Within r²SCAN+rVV10, triclinic Nd1 P1 Se4 [P$\bar{1}$, no. 2] (remark: 4f levels left out) is found to have an energy above hull of 26 meV/atom and a density of 4.85 g/cm³.
triclinic C$_{14}$H$_{12}$Co$_3$N$_2$O$_{12}$ [P$\bar{1}$, no. 2] was studied in r²SCAN+rVV10, where its magnetisation equals 0.089 T.
Ca2CoTeO6 [P21/c] was studied in r²SCAN+U, where its electrons per atom (filled shells, Co 3d) equals 7.2, its band centre from the valence band top (filled shells, Co 3d) equals -2.62 eV, its electrons per atom (filled shells, Te 5s) equals 0.7, its band centre from the valence band top (filled shells, Te 5s) equals -9.82 eV, its electrons per atom (filled shells, Te 5p) equals 1.2 and its band centre from the valence band top (filled shells, Te 5p) equals -5.92 eV.
Within r²SCAN+U, monoclinic Fe15 O16 [C2/m, no. 12] is found to have an effective density of valence states at 300 K of 1.2e+21 per cm³, a distance to the next valence band of its spin of 0.09 eV and a distance to the valence top of the other spin of 0.10 eV.
Within r2SCAN, BaRh4S8 [C2/m] is found to have a bulk modulus of 107 GPa.
Within r2SCAN, trigonal S3 Zr2 [P$\bar{3}$1c, no. 163] is found to have a mean Bader basin volume (Zr) of 13.3 Å³ and a mean Bader basin volume (S) of 26.3 Å³.
Within r²SCAN+D3(BJ), monoclinic Ag2 Br3 Cl1 [Pm, no. 6] is found to have a lowest optical phonon at the zone centre (negative if imaginary) of 30.63 cm⁻¹.
Within r²SCAN+rVV10 shifted to the HSE06 gap, rhombohedral As2 Ce1 Ra1 [R$\bar{3}$m, no. 166] is found to have a refractive index at long wavelengths of 3.57, an electronic permittivity of 12.8, a refractive index at 589 nm of 3.10, a birefringence at long wavelengths of 0.318, a birefringence at 589 nm of 0.209 and an onset of direct absorption at 1 per μm of 1.20 eV.
monoclinic O8 Pb2 Ti3 [Cm, no. 8] was studied in r2SCAN, where its theoretical least direct gap equals 2.42 eV.
tetragonal Ge4 In1 Pd3 Sr2 [P$\bar{4}$m2, no. 115] was studied in r2SCAN, where its bulk modulus equals 84 GPa.
Within r²SCAN+rVV10 and r²SCAN, tetragonal Cd2 Hg1 Mg1 Se4 [I$\bar{4}$2m, no. 121] is found to have a largest shear thickness coupling k2 of 3.0 %, a largest clamped film e31f of 0.28 C/m² and a largest harvesting figure of 0.8 GPa.
Within HSE06, monoclinic Cl6 In1 K2 Na1 [P2$_1$/c, no. 14] is found to have a theoretical band gap of 5.10 eV.
NaLa(CO3)2 [Pmc21] was studied in r2SCAN, where its quadrupole coupling size (La) equals 6.35 MHz and its highest NQR line (La) equals 1.36 MHz.
Within r2SCAN, HfCrMn [Imma] is found to have an interband ε2 (0.5 eV) of 33, an interband ε2 (0.75 eV) of 38, an interband ε2 (1 eV) of 46, an interband ε2 (1.25 eV) of 38, an interband ε2 (1.5 eV) of 30 and an interband ε2 (2 eV) of 22.
Within r2SCAN, tetragonal Ga2 Si1 V5 [I4/mcm, no. 140] is found to have an electrons per atom (filled shells, Si 3p) of 3.1 and a band centre from the Fermi level (filled shells, Si 3p) of -3.57 eV.
an AlB$_2$(10$\bar{1}$1) [P6/mmm] contact to SnF$_4$(001) [I4/mmm] was studied in r²SCAN+rVV10 with HSE06 band edges (remark: this method failed a lab check: a barrier's change between two metals on one substrate), where its electron barrier equals -0.0911 eV and its hole barrier equals 5.63 eV.
Within rev-vdW-DF2, trigonal Ca1 O2 Pb1 S2 Zn2 [P3m1, no. 156] is found to have a lowest optical phonon at the zone centre (negative if imaginary) of 46.79 cm⁻¹.
B1 calcium monotelluride(100) surface was studied in r²SCAN+rVV10, where its surface energy equals 0.46 J/m2.
Within r²SCAN+rVV10, hexagonal Ag2 Ba2 P1 Sb1 [P$\bar{6}$m2, no. 187] (T = 300 K) (remark: These force constants put the top of the spectrum at 240 cm⁻¹, where frozen waves give 228, so the fit is doubtful) is found to have a lattice thermal conductivity of 1.9 W/(m K), an isotopically pure lattice thermal conductivity of 1.9 W/(m K), a lattice thermal conductivity in 100 nm grains of 1.5 W/(m K), a lattice thermal diffusivity of 1.3 mm²/s, an isochoric heat capacity of 1.41 MJ/(m³ K) and a heat capacity weighted anharmonic linewidth percent of frequency of 2.2.
Within r2SCAN, monoclinic Au2 Ga4 Sr3 [C2/m, no. 12] is found to have an elastic constant (C44) of 33.6 GPa, an elastic constant (C55) of 12.8 GPa, an elastic constant (C66) of 31.1 GPa, an elastic constant (C15) of -17.4 GPa, an elastic constant (C25) of 2.8 GPa and an elastic constant (C35) of -18.7 GPa.
A (110)-oriented surface of tetrataenite (FeNi) (7.0-Å-thick slab) was studied in PBEsol+DMFT, where its largest lasting moment of a d shell in the paramagnet equals 2.673 μB and its largest instantaneous moment of a d shell equals 2.838 μB.
monoclinic K1 O3 Rb1 Sn1 [C2/c, no. 15] was studied in r2SCAN, where its formation energy equals -1.77 eV/atom.
Within r²SCAN+rVV10, the HoRh(110) [Pm$\bar{3}$m]/Mg$_2$GeO$_4$(110) [Fd$\bar{3}$m] interface (remark: this method failed a lab check: work of separation) is found to have a work of separation of 2.81 J/m².
Within HSE06 + SOC, monoclinic Bi1 Cd1 I1 Se2 [C2/m, no. 12] is found to have a undoped Seebeck coefficient (900 K) of -340 μV/K.